{"compound": "BaGa2Pt2Y", "space_group": "P-3m1, No. 164", "method": "r2SCAN meta-GGA", "hull distance [meV per atom]": 38, "crystal binding energy relative to isolated atoms [eV atom⁻¹]": 4.89, "DOS(EF) [per eV per atom]": 0.56, "bare linear specific-heat coefficient γb [mJ/(mol K²)]": 7.92, "volumetric mass density [g/cm^3]": 9.00, "spin-orbit-corrected formation energy per atom [eV atom⁻¹]": -1.009}
{"compound": "BCe6N3O6", "space_group": "P2_1, No. 4", "method": "r2SCAN meta-GGA", "hull distance [meV per atom]": 0.0, "crystal binding energy relative to isolated atoms [eV atom⁻¹]": 6.74, "DOS(EF) [per eV per atom]": 0.47, "bare linear specific-heat coefficient γb [mJ/(mol K²)]": 17.6, "volumetric mass density [g/cm^3]": 6.94}
{"compound": "CGaHfSc2", "space_group": "P4/mmm, No. 123", "method": "r2SCAN meta-GGA", "hull distance [meV per atom]": 65, "crystal binding energy relative to isolated atoms [eV atom⁻¹]": 5.69, "DOS(EF) [per eV per atom]": 0.36, "bare linear specific-heat coefficient γb [mJ/(mol K²)]": 4.30, "volumetric mass density [g/cm^3]": 6.63, "spin-orbit-corrected formation energy per atom [eV atom⁻¹]": -0.721}
{"compound": "NbPt3", "space_group": "P21/m", "method": "r2SCAN meta-GGA", "hull distance [meV per atom]": 0.0, "crystal binding energy relative to isolated atoms [eV atom⁻¹]": 6.59, "DOS(EF) [per eV per atom]": 0.40, "bare linear specific-heat coefficient γb [mJ/(mol K²)]": 3.80, "volumetric mass density [g/cm^3]": 17.99, "spin-orbit-corrected formation energy per atom [eV atom⁻¹]": -0.701}
{"compound": "CrSiV2", "space_group": "P4_2/mmc, No. 131", "method": "r2SCAN meta-GGA", "hull distance [meV per atom]": 0.0, "crystal binding energy relative to isolated atoms [eV atom⁻¹]": 4.81, "DOS(EF) [per eV per atom]": 0.52, "bare linear specific-heat coefficient γb [mJ/(mol K²)]": 4.84, "volumetric mass density [g/cm^3]": 6.13}
{"compound": "BaZnP2", "space_group": "I4/mmm", "method": "r2SCAN meta-GGA", "hull distance [meV per atom]": 165, "crystal binding energy relative to isolated atoms [eV atom⁻¹]": 3.31, "DOS(EF) [per eV per atom]": 0.15, "bare linear specific-heat coefficient γb [mJ/(mol K²)]": 1.44, "volumetric mass density [g/cm^3]": 4.82}
{"compound": "AlCuNi", "space_group": "P6_3/mmc, No. 194", "method": "r2SCAN meta-GGA", "hull distance [meV per atom]": 93, "crystal binding energy relative to isolated atoms [eV atom⁻¹]": 4.40, "DOS(EF) [per eV per atom]": 0.40, "bare linear specific-heat coefficient γb [mJ/(mol K²)]": 2.82, "volumetric mass density [g/cm^3]": 6.99}
{"compound": "TiW", "space_group": "Cmmm, No. 65", "method": "r2SCAN meta-GGA", "hull distance [meV per atom]": 77, "crystal binding energy relative to isolated atoms [eV atom⁻¹]": 6.30, "DOS(EF) [per eV per atom]": 1.13, "bare linear specific-heat coefficient γb [mJ/(mol K²)]": 5.32, "volumetric mass density [g/cm^3]": 11.91, "spin-orbit-corrected formation energy per atom [eV atom⁻¹]": 0.034}
{"compound": "Sc8Cu2Au", "space_group": "C2/m", "method": "r2SCAN meta-GGA", "hull distance [meV per atom]": 118, "crystal binding energy relative to isolated atoms [eV atom⁻¹]": 4.14, "DOS(EF) [per eV per atom]": 0.64, "bare linear specific-heat coefficient γb [mJ/(mol K²)]": 16.6, "volumetric mass density [g/cm^3]": 4.89, "spin-orbit-corrected formation energy per atom [eV atom⁻¹]": -0.197}
{"compound": "B2MoNb2", "space_group": "P4/mbm, No. 127", "method": "r2SCAN meta-GGA", "hull distance [meV per atom]": 0.0, "crystal binding energy relative to isolated atoms [eV atom⁻¹]": 6.89, "DOS(EF) [per eV per atom]": 0.26, "bare linear specific-heat coefficient γb [mJ/(mol K²)]": 3.10, "volumetric mass density [g/cm^3]": 8.25}
{"compound": "Pd8Pt2Zn", "space_group": "C2/m, No. 12", "method": "r2SCAN meta-GGA", "hull distance [meV per atom]": 7, "crystal binding energy relative to isolated atoms [eV atom⁻¹]": 4.30, "DOS(EF) [per eV per atom]": 1.33, "bare linear specific-heat coefficient γb [mJ/(mol K²)]": 34.5, "volumetric mass density [g/cm^3]": 13.32, "spin-orbit-corrected formation energy per atom [eV atom⁻¹]": -0.151}
{"compound": "Ir3La6O", "space_group": "Cmc2_1, No. 36", "method": "r2SCAN meta-GGA", "hull distance [meV per atom]": 19, "crystal binding energy relative to isolated atoms [eV atom⁻¹]": 5.97, "DOS(EF) [per eV per atom]": 0.67, "bare linear specific-heat coefficient γb [mJ/(mol K²)]": 15.8, "volumetric mass density [g/cm^3]": 8.37, "spin-orbit-corrected formation energy per atom [eV atom⁻¹]": -1.171}